Computed values

At the r²SCAN level, orthorhombic Ba5Sc6O14 (Cmc21) shows a maximum longitudinal piezoelectric coefficient e33* of 0.29 C/m², a hydrostatic charge coefficient dh (absolute value) of 2.4 pC/N, a maximum thickness-mode electromechanical coupling coefficient k_t² of 1.0 % and a maximum clamped-film piezoelectric constant e31,f of 0.49 C/m².

According to r²SCAN, trigonal PbPdTeO6 (P-31c) has a Pb 6s PDOS per atom integrated over occupied states of 1.9, a lead 6s band centre (filled states only, valence band top at zero) of -5.19 eV, a Pb 6p PDOS per atom integrated over occupied states of 0.8, a lead 6p band centre (filled states only, valence band top at zero) of -3.66 eV, a Pd 4d PDOS per atom integrated over occupied states of 7.9 and a palladium 4d band centre (filled states only, valence band top at zero) of -3.81 eV.

According to r2SCAN+rVV10, monoclinic LaBrCl2 (P21/m) has a La 5d PDOS per atom integrated over occupied states of 1.6, a La 4f PDOS per atom integrated over occupied states of 0.2, a lanthanum 4f band centre (filled states only, valence band top at zero) of -1.39 eV, a Br 4p PDOS per atom integrated over occupied states of 5.4, a bromine 4p band centre (filled states only, valence band top at zero) of -1.13 eV and a Cl 3p PDOS per atom integrated over occupied states of 5.4.

According to GGA-PBEsol, a Hg_Cd center (site 1 of 2) in monoclinic ordered Cd0.5Zn0.5S (Cm) (substituted fraction x = 1/8) has a substitution energy E_sub of 0.90 eV.

At the r²SCAN level, an isolated Si solute atom in hexagonal BaAu2 (P6/mmm) (remark: it replaces Au) shows a ΔH_soln (at solute saturation) of 0.57 eV and a volume change of -7.5 Å³ per solute atom.

According to G0W0@r2SCAN, orthorhombic perovskite LaInO3 (geometry optimized with r2SCAN) has a computed direct band gap of 4.69 eV.

At the r²SCAN level, Ba2MgIrO6 (Fm-3m) shows a pressure derivative of the highest zone-centre vibrational frequency of 6.11 cm⁻¹ per GPa, a Grüneisen parameter γ of the highest Γ-point mode of 1.10, a pressure derivative of the highest Raman-active phonon frequency of 6.11 cm⁻¹ per GPa, a lowest Grüneisen coefficient of Brillouin-zone-centre vibrations with frequencies exceeding 50 cm⁻¹ of 0.70, a bulk modulus K under hydrostatic loading of 134 GPa and a highest Γ-point phonon frequency without LO–TO splitting of 744 1/cm.

At the GGA-PBEsol level, orthorhombic ordered Si0.75Ge0.25C (Amm2) (at a pressure of 3 GPa) shows a computed band gap of 1.82 eV.